Simulation summary

Q: What does PBEsol+DMFT give for Hf2 Te8 Ti1 V1 (space group C2/m)?
A: The Sommerfeld coefficient γ is 62.08 mJ/(mol K²).

Q: What does PBEsol+DMFT give for Cu1 O3 Sr2 (space group Immm) ((010)-plane biaxial strain: -1%)?
A: The Sommerfeld coefficient γ is 2.586 mJ/(mol K²).